{"compound": "Nb4NiSi", "space_group": "P4/mcc, #124", "method": "r²SCAN", "magnetic moment [μB per atom]": 0.00}
{"compound": "Cs2AgMnF6", "space_group": "I4/mmm, #139", "method": "r2SCAN+U", "magnetic moment [μB per atom]": 0.40}